DFT results

We ran r²SCAN on Er5Pd2In4 (Pbam) and found that its electric field gradient V_zz at Pd is 11.5 ×10²¹ V/m², its EFG asymmetry (Pd) is 0.41, its Pd quadrupolar coupling magnitude is 184 MHz and its highest Pd NQR frequency is 53.4 MHz.

When barium hexafluoropalladate(IV) (R-3m) is calculated with r²SCAN, the electric field gradient V_zz at Ba is 0.65 ×10²¹ V/m², the EFG asymmetry (Ba) is 0.00, the Ba quadrupolar coupling magnitude is 3.70 MHz, the highest Ba NQR frequency is 1.85 MHz, the electric field gradient V_zz at F is 21.6 ×10²¹ V/m² and the EFG asymmetry (F) is 0.18.

When TlAg₅Te₄ (Immm) is calculated with r²SCAN+rVV10, the electric field gradient V_zz at Tl is -2.02 ×10²¹ V/m² and the EFG asymmetry (Tl) is 0.68.

When Tl₂ZnNp₃O₁₂ (P-1) is calculated with r²SCAN+U, the electric field gradient V_zz at Tl is 5.20 ×10²¹ V/m², the EFG asymmetry (Tl) is 0.55, the electric field gradient V_zz at Zn is -3.06 ×10²¹ V/m², the EFG asymmetry (Zn) is 0.58, the Zn quadrupolar coupling magnitude is 9.04 MHz and the highest Zn NQR frequency is 2.57 MHz.

We ran r²SCAN+U on Cu₃NiO₆ (Cmmm) and found that its electric field gradient V_zz at Ni is 9.39 ×10²¹ V/m², its EFG asymmetry (Ni) is 0.25, its Ni quadrupolar coupling magnitude is 36.8 MHz and its highest Ni NQR frequency is 18.6 MHz.

We ran r²SCAN on Ba₂CoRhGa₆ (R-3m) and found that its electric field gradient V_zz at Ba is -4.68 ×10²¹ V/m², its EFG asymmetry (Ba) is 0.00, its Ba quadrupolar coupling magnitude is 26.7 MHz, its highest Ba NQR frequency is 13.4 MHz, its electric field gradient V_zz at Co is -2.32 ×10²¹ V/m² and its EFG asymmetry (Co) is 0.14.

When YTaFe₂ (P4/mmm) is calculated with r²SCAN, the electric field gradient V_zz at Y is -9.90 ×10²¹ V/m², the EFG asymmetry (Y) is 0.00, the electric field gradient V_zz at Ta is 22.8 ×10²¹ V/m², the EFG asymmetry (Ta) is 0.00, the Ta quadrupolar coupling magnitude is 1747 MHz and the highest Ta NQR frequency is 374 MHz.

We ran r²SCAN on Sr₂RhAu₃Ga₄ (P-4m2) and found that its electric field gradient V_zz at Sr is 1.05 ×10²¹ V/m², its EFG asymmetry (Sr) is 0.08, its Sr quadrupolar coupling magnitude is 7.74 MHz and its highest Sr NQR frequency is 1.29 MHz.

We ran r²SCAN on Ta₂NbRh (P4₂/mmc) and found that its electric field gradient V_zz at Ta is 16.6 ×10²¹ V/m², its EFG asymmetry (Ta) is 0.37, its Ta quadrupolar coupling magnitude is 1276 MHz, its highest Ta NQR frequency is 270 MHz, its electric field gradient V_zz at Nb is 11.1 ×10²¹ V/m² and its EFG asymmetry (Nb) is 0.00.

We ran r²SCAN on CoNiRh4Ga2 (P4/mmm) and found that its electric field gradient V_zz at Rh is -1.08 ×10²¹ V/m² and its EFG asymmetry (Rh) is 0.89.

We ran r²SCAN on MgNb₂Ni₉ (P4/mmm) and found that its electric field gradient V_zz at Mg is 0.01 ×10²¹ V/m², its electric field gradient V_zz at Nb is 0.99 ×10²¹ V/m², its EFG asymmetry (Nb) is 0.00, its Nb quadrupolar coupling magnitude is 7.70 MHz and its highest Nb NQR frequency is 1.28 MHz.

When RbYGeS₃ (P2₁/m) is calculated with r²SCAN+rVV10, the electric field gradient V_zz at Ge is -9.80 ×10²¹ V/m², the EFG asymmetry (Ge) is 0.21, the Ge quadrupolar coupling magnitude is 46.4 MHz and the highest Ge NQR frequency is 7.71 MHz.

When Ti₄CrRu₃ (P4/mmm) is calculated with r²SCAN, the electric field gradient V_zz at Cr is 1.94 ×10²¹ V/m², the EFG asymmetry (Cr) is 0.00, the Cr quadrupolar coupling magnitude is 7.04 MHz and the highest Cr NQR frequency is 3.52 MHz.

When Ca2CoRu3B4 (P-4m2) is calculated with r²SCAN, the electric field gradient V_zz at Ca is -4.53 ×10²¹ V/m², the EFG asymmetry (Ca) is 0.23, the Ca quadrupolar coupling magnitude is 4.47 MHz, the highest Ca NQR frequency is 0.954 MHz, the electric field gradient V_zz at Co is -0.67 ×10²¹ V/m² and the EFG asymmetry (Co) is 0.00.

We ran r²SCAN on LaYRu₂Si₄ (Pm) and found that its electric field gradient V_zz at La is 2.08 ×10²¹ V/m², its EFG asymmetry (La) is 0.07, its La quadrupolar coupling magnitude is 10.4 MHz, its highest La NQR frequency is 2.22 MHz, its electric field gradient V_zz at Y is -2.03 ×10²¹ V/m² and its EFG asymmetry (Y) is 0.88.

When La₂Zn₄Al₃Sn (P-4m2) is calculated with r²SCAN, the electric field gradient V_zz at La is 5.05 ×10²¹ V/m², the EFG asymmetry (La) is 0.56, the La quadrupolar coupling magnitude is 25.2 MHz, the highest La NQR frequency is 5.22 MHz, the electric field gradient V_zz at Sn is -11.6 ×10²¹ V/m² and the EFG asymmetry (Sn) is 0.00.

When Zr3Rh2Si3 (Cmcm) is calculated with r²SCAN, the electric field gradient V_zz at Rh is -2.25 ×10²¹ V/m² and the EFG asymmetry (Rh) is 0.63.

We ran r²SCAN on V₆RhAl (Pm-3) and found that its electric field gradient V_zz at V is -2.29 ×10²¹ V/m², its EFG asymmetry (V) is 0.90, its V quadrupolar coupling magnitude is 2.88 MHz, its highest V NQR frequency is 0.564 MHz, its electric field gradient V_zz at Rh is 0.00 ×10²¹ V/m² and its electric field gradient V_zz at Al is 0.00 ×10²¹ V/m².

We ran r²SCAN on ScTaFe₂ (P4/mmm) and found that its electric field gradient V_zz at Sc is -1.16 ×10²¹ V/m², its EFG asymmetry (Sc) is 0.00, its Sc quadrupolar coupling magnitude is 6.16 MHz, its highest Sc NQR frequency is 1.32 MHz, its electric field gradient V_zz at Ta is 8.97 ×10²¹ V/m² and its EFG asymmetry (Ta) is 0.00.

When ZnNi₄O₈ (R-3m) is calculated with r²SCAN+U, the electric field gradient V_zz at Zn is -3.92 ×10²¹ V/m², the EFG asymmetry (Zn) is 0.01, the Zn quadrupolar coupling magnitude is 11.6 MHz and the highest Zn NQR frequency is 3.47 MHz.

We ran r²SCAN+rVV10 on Ba3Ru2O7 (Cmmm) and found that its electric field gradient V_zz at Ru is 2.73 ×10²¹ V/m², its EFG asymmetry (Ru) is 0.19, its Ru quadrupolar coupling magnitude is 30.4 MHz and its highest Ru NQR frequency is 9.04 MHz.

We ran r²SCAN+rVV10 on SiBCNH3Cl5 (P21/m) and found that its electric field gradient V_zz at Si is -3.36 ×10²¹ V/m², its EFG asymmetry (Si) is 0.44, its electric field gradient V_zz at B is 2.09 ×10²¹ V/m², its EFG asymmetry (B) is 0.87, its B quadrupolar coupling magnitude is 2.05 MHz and its highest B NQR frequency is 1.15 MHz.

When ordered Mg₀.₅Zn₀.₅S (P-4m2) is calculated with r²SCAN, the electric field gradient V_zz at Mg is -0.35 ×10²¹ V/m², the EFG asymmetry (Mg) is 0.00, the Mg quadrupolar coupling magnitude is 1.66 MHz, the highest Mg NQR frequency is 0.499 MHz, the electric field gradient V_zz at Zn is 0.82 ×10²¹ V/m² and the EFG asymmetry (Zn) is 0.00.

When dipotassium tritelluride (Pnma) is calculated with r²SCAN+rVV10, the electric field gradient V_zz at K is 1.03 ×10²¹ V/m², the EFG asymmetry (K) is 0.44, the K quadrupolar coupling magnitude is 1.50 MHz and the highest K NQR frequency is 0.775 MHz.

We ran r²SCAN+rVV10 on CuC10N2H8I2Cl2 (P-1) and found that its electric field gradient V_zz at N is -5.36 ×10²¹ V/m², its EFG asymmetry (N) is 0.11, its N quadrupolar coupling magnitude is 2.65 MHz, its highest N NQR frequency is 2.06 MHz, its electric field gradient V_zz at Cu is -6.83 ×10²¹ V/m² and its EFG asymmetry (Cu) is 0.01.

When ScRhAl₅ (P4/mmm) is calculated with r²SCAN, the electric field gradient V_zz at Sc is -0.84 ×10²¹ V/m², the EFG asymmetry (Sc) is 0.00, the Sc quadrupolar coupling magnitude is 4.45 MHz, the highest Sc NQR frequency is 0.954 MHz, the electric field gradient V_zz at Rh is 0.62 ×10²¹ V/m² and the EFG asymmetry (Rh) is 0.00.

When Ca₄RuIn (C2/c) is calculated with r²SCAN, the electric field gradient V_zz at Ru is 2.70 ×10²¹ V/m², the EFG asymmetry (Ru) is 0.82, the Ru quadrupolar coupling magnitude is 30.0 MHz, the highest Ru NQR frequency is 8.18 MHz, the electric field gradient V_zz at In is -7.64 ×10²¹ V/m² and the EFG asymmetry (In) is 0.20.

When ordered Cs₀.₅Li₀.₅MgCl₃ (C2/c) is calculated with r²SCAN+rVV10, the electric field gradient V_zz at Cs is 7.02 ×10²¹ V/m², the EFG asymmetry (Cs) is 0.53, the Cs quadrupolar coupling magnitude is 0.582 MHz, the highest Cs NQR frequency is 0.121 MHz, the electric field gradient V_zz at Li is 0.035 ×10²¹ V/m² and the EFG asymmetry (Li) is 0.03.

When LuScO3 (P63/mmc) is calculated with r²SCAN, the electric field gradient V_zz at Lu is 28.1 ×10²¹ V/m², the EFG asymmetry (Lu) is 0.00, the Lu quadrupolar coupling magnitude is 2373 MHz, the highest Lu NQR frequency is 508 MHz, the electric field gradient V_zz at Sc is -4.61 ×10²¹ V/m² and the EFG asymmetry (Sc) is 0.00.

When Rb₂MnBrCl₅ (I4mm) is calculated with r²SCAN+U+rVV10, the electric field gradient V_zz at Rb is -0.45 ×10²¹ V/m², the EFG asymmetry (Rb) is 0.39, the Rb quadrupolar coupling magnitude is 1.45 MHz, the highest Rb NQR frequency is 0.742 MHz, the electric field gradient V_zz at Mn is 0.28 ×10²¹ V/m² and the EFG asymmetry (Mn) is 0.00.

When Sr4Ca4Mn7TiO24 (Cm) is calculated with r²SCAN+U, the electric field gradient V_zz at Ti is 0.85 ×10²¹ V/m², the EFG asymmetry (Ti) is 0.76, the Ti quadrupolar coupling magnitude is 5.09 MHz and the highest Ti NQR frequency is 1.02 MHz.

We ran r²SCAN on Hf₂TiNi₄As₄ (Pm) and found that its electric field gradient V_zz at Ti is -3.44 ×10²¹ V/m², its EFG asymmetry (Ti) is 0.93, its Ti quadrupolar coupling magnitude is 20.6 MHz and its highest Ti NQR frequency is 3.99 MHz.